Simulation summary

r2SCAN run on Mg2IrIn (P4/mmm, tetragonal) finished: energy above hull (E_hull) = 73 meV atom⁻¹, cohesive energy = 3.54 eV per atom, DOS at the Fermi level = 0.30 per eV per atom, unrenormalized Sommerfeld coefficient γ0 = 2.88 mJ/(mol K²), D_calc = 8.05 g/cm3, formation energy with SOC = -0.292 eV per atom
r2SCAN run on La8Mg2In (C2/m) finished: energy above hull (E_hull) = 35 meV atom⁻¹, cohesive energy = 3.55 eV per atom, DOS at the Fermi level = 1.04 per eV per atom, unrenormalized Sommerfeld coefficient γ0 = 27.0 mJ/(mol K²), D_calc = 5.60 g/cm3
r2SCAN run on Ru2TaIn (P4/mmm) finished: energy above hull (E_hull) = 93 meV atom⁻¹, cohesive energy = 6.08 eV per atom, DOS at the Fermi level = 0.09 per eV per atom, unrenormalized Sommerfeld coefficient γ0 = 0.84 mJ/(mol K²), D_calc = 13.02 g/cm3, formation energy with SOC = -0.344 eV per atom
r2SCAN run on Co4Ni15Al (P4/mmm) finished: energy above hull (E_hull) = 24 meV atom⁻¹, cohesive energy = 4.69 eV per atom, DOS at the Fermi level = 0.93 per eV per atom, unrenormalized Sommerfeld coefficient γ0 = 44.0 mJ/(mol K²), D_calc = 8.86 g/cm3